Computed values

monoclinic RhSnS (P2_1/c, no. 14), temperature: 300 K by r2SCAN meta-GGA -> median free path (heat carriers) 130 nm, median speed (heat carriers) 2.8 km/s, median lifetime (heat carriers) 39 ps
L12 Pd3Ag by DFT (PBEsol) -> density of states within about 0.2 eV of the Fermi level 1.030 states/eV per atom
tetragonal Hf4CuP (P4/mcc, no. 124) by DFT (PBEsol) -> volume 17.6 Å³/atom
orthorhombic Sc2ZrZnCu2Al3 (Amm2, no. 38) by r2SCAN meta-GGA -> phonon-limited resistivity at 300 K 94.7 μΩ cm
hexagonal thulium(II) telluride (P6_3/mmc, no. 194) by r2SCAN meta-GGA -> shear modulus 40.6 GPa, Young's modulus 102 GPa
monoclinic Sr4Fe3IrSi4 (Pm, no. 6) by r²SCAN+rVV10 -> electrons per atom (filled shells, Fe 3d) 6.8, band centre from the Fermi level (filled shells, Fe 3d) -2.63 eV, electrons per atom (filled shells, Ir 5d) 8.2, band centre from the Fermi level (filled shells, Ir 5d) -3.55 eV, electrons per atom (filled shells, Si 3p) 3.5, band centre from the Fermi level (filled shells, Si 3p) -2.85 eV
HoNi9In2 (P4/mbm) by r2SCAN meta-GGA -> net moment without 4f moments 0.00 μB per formula unit
triclinic Cu3As2O8 (P-1, no. 2) by DFT (PBEsol) (remark: not the ground state) -> density of states within about 0.4 eV of the Fermi level 0.263 states/eV per atom, spin polarisation near the Fermi level 12.69 %, largest spin moment on one atom 0.550 μB